First-principles data

Within rigid-ion Morse (force field), orthorhombic SnSi2O6 in C222 is found to have a volume of the conventional unit cell of 302.5 Å³ and a number of formula units Z of 2.

monoclinic Al4CuCo3 in P2/m was studied in DFT (PBEsol), where its volume of the conventional unit cell equals 94.85 Å³ and its number of formula units Z equals 1.

Within DFT (PBE), TaVO5 in Cmmm is found to have a volume of the conventional unit cell (28 atoms) of 491.8 Å³.

Na2O2 in Immm was studied in HSE06 hybrid DFT, where its volume of the conventional unit cell equals 104.7 Å³ and its number of atoms in the cell equals 8.